Computed values

Zn3CdO4 in Pmn21, orthorhombic, (010) face | r²SCAN | surface ionization energy: 5.58 eV
Ta2BiY3O12 in P2/c, monoclinic | GGA-PBEsol | formation energy: -2.92 eV/atom
Sr3Se2S in Immm | r2SCAN+rVV10 | gap slope with pressure: -43.6 meV/GPa | calculated gap slope with log volume: 2.13 eV | calculated least direct gap slope with log volume: 1.80 eV | hydrostatic bulk modulus: 49.0 GPa
NbLuO4 in P2/c, monoclinic, negative charge carriers (e⁻) | HSE06 + spin-orbit coupling | Seebeck coefficient at 900 K (doping 1e+18 per cm³): -813 μV/K | Seebeck coefficient at 900 K (doping 1e+19 per cm³): -614 μV/K | Seebeck coefficient at 900 K (doping 1e+20 per cm³): -416 μV/K | Seebeck coefficient at 900 K (doping 1e+21 per cm³): -223 μV/K
ZnPO3F in P-1, triclinic | r2SCAN shifted to the HSE06 gap | refractive index at 589 nm (at 32° from c): 1.51 | refractive index at 589 nm (at 55° from b): 1.54 | refractive index at 589 nm (at 18° from a): 1.55
BiLa2As in P63/mmc, hexagonal | r2SCAN+rVV10 | interband ε2 (0.5 eV): 9.2 | interband ε2 (0.75 eV): 9.2 | interband ε2 (1 eV): 8.0 | interband ε2 (1.25 eV): 8.4 | interband ε2 (1.5 eV): 9.4 | interband ε2 (2 eV): 8.7
PtCs3H5 in P4/mbm, tetragonal | r²SCAN | energy above hull: 3 meV/atom | cohesive energy: 2.59 eV/atom | density: 4.80 g/cm³ | formation energy with spin-orbit coupling: -0.429 eV/atom
Ni2TbGe2 in I4/mmm, tetragonal | r²SCAN | nearest neighbours (Ni–Ge): 2.34 Å | nearest neighbours (Tb–Ge): 3.13 Å
InHg2Se in C2/m, monoclinic | HSE06 | calculated band gap with spin-orbit coupling: 0.00 eV
VNaK2OF5 in I4mm, tetragonal | r2SCAN+U | magnetic moment: 0.10 μB/atom
Ni7Sr2 in R-3m, rhombohedral | r²SCAN | nearest neighbours (Ni–Ni): 2.40 Å | nearest neighbours (Sr–Ni): 2.94 Å
Be2MgP2 in P-3m1, trigonal, (10-11) face, 14.0-Å-thick slab | GGA-PBEsol | surface energy: 0.67 J/m2
MnGdO3 in Pnma, orthorhombic, at T = 600 K | r2SCAN+U | frequency below which heat is carried in 100 nm grains (50%): 74 cm-1 | frequency below which heat is carried in 100 nm grains (90%): 427 cm-1
SiGe in Pnnm | GGA-PBEsol | calculated band gap: 0.27 eV [expt.: Si0.5Ge0.5 (alloy, amorphous): optical gap 1.45 eV (film, hydrogenated a-Si,Ge:H, about 50 at.% Ge, glow discharge, Tauc plot)]
WBi2O6 in P42/mnm, tetragonal | r²SCAN | electrons per atom (filled shells, Bi 6s): 1.8 | band centre from the valence band top (filled shells, Bi 6s): -8.48 eV | electrons per atom (filled shells, Bi 6p): 1.2 | band centre from the valence band top (filled shells, Bi 6p): -4.55 eV | electrons per atom (filled shells, W 5d): 3.1 | band centre from the valence band top (filled shells, W 5d): -4.91 eV
hexagonal GaN(10-10)/ZnSiO3(100) interface | r2SCAN+rVV10 | work of separation: 2.18 J/m² | shortest distance across: 1.89 Å | interface dipole: 0.291 eV
Si(110) with a Ru2Si overlayer, with Hf segregated at the interface | r²SCAN | interface energy: -0.69 J/m²
InCo4La8 in C2/m, monoclinic | r²SCAN | mean field temperature: 185 K | Curie Weiss temperature: 185 K
InV6Sb in Pm-3, cubic | r²SCAN | states at the Fermi level: 0.17 per eV per atom
NaNpGeO5 in C2/c | r2SCAN+U | sizes of spin moments (with spin-orbit coupling, Np): 1.71 μB
LiNaSbCl6 in P-31c, trigonal | r2SCAN+rVV10 | sizes of spin moments (with spin-orbit coupling, Sb): 0.19 μB | net spin moment (with spin-orbit coupling): 1.00 μB per formula unit
Sn4Cu3PtLa2 in P-4m2, tetragonal, 119Sn nuclear gamma resonance (NGR) spectrum | r²SCAN | mean isomer shift against CaSnO3 or SnO2: 1.81 mm/s
β-Ga2O3 in C2/m, monoclinic, Li-Be pair (LiGa–BeGa) | HSE06 | binding energy (positive if they attract) (Be_Ga(0) + Li_Ga(0) → Be_Ga–Li_Ga(0)): 0.58 eV | binding energy (positive if they attract) (Be_Ga(-1) + Li_Ga(0) → Be_Ga–Li_Ga(-1)): 0.53 eV | binding energy (positive if they attract) (Be_Ga(-1) + Li_Ga(-1) → Be_Ga–Li_Ga(-2)): -0.02 eV | binding energy (positive if they attract) (Be_Ga(-1) + Li_Ga(-2) → Be_Ga–Li_Ga(-3)): -0.70 eV
a-Al16.9Mg9.6Hf8.8Y4.8O59.8 | r2SCAN+rVV10 (remark: a learned potential made the glass) | density: 5.21 g/cm³